DFT results

Formula & Space group & Theory & Result \\
\hline
orthorhombic Fe$_{2}$PtPd & Pmmm & PET-OMat-S (machine-learned potential) & cell volume V (4 atoms) 52.40 Å³; volume per atom 13.10 Å³ \\
tetragonal TaBiV$_{2}$O$_{10}$ & P4 & GGA-PBE & cell volume (14 atoms) 196.9 Å³ \\
rhombohedral Eu$_{2}$IrPt$_{3}$ & R$\bar{3}$m & r²SCAN & volume of the unit cell (hexagonal axes) 343.0 Å³; number of atoms in the cell 18 \\
rhombohedral SrBiO$_{3}$ & R$\bar{3}$ & r2SCAN+U & cell volume V (hexagonal axes, 30 atoms) 470.1 Å³; volume per atom 15.67 Å³ \\
tetragonal RbTl$_{2}$TaSe$_{4}$ & I$\bar{4}$2m & GGA-PBEsol & conventional cell volume 500.0 Å³; number of formula units Z 2; volume per atom 31.25 Å³ \\
A15 Mo$_{3}$Ge & Pm$\bar{3}$n & r²SCAN & unit cell volume 120.2 Å³; number of formula units Z 2 \\
beta-Sn & I41/amd & GFN1-xTB (tight binding) & unit cell volume 88.91 Å³; number of atoms in the cell 4 \\
Cs2K2Mg4Bi3Sb & I4mm & r2SCANh & cell volume V (Z = 2) 870.5 Å³ \\